We ran r²SCAN on Ba3Ga2N4 (Pnna) and found that its mean Bader basin volume (Ba) is 24.7 Å³, its mean Bader basin volume (Ga) is 10.6 Å³ and its mean Bader basin volume (N) is 17.2 Å³. When Er3Fe5O12 (Ia-3d) is calculated with r2SCAN+U, the mean Bader basin volume (Er) is 12.3 Å³, the mean Bader basin volume (Fe) is 8.6 Å³ and the mean Bader basin volume (O) is 12.8 Å³.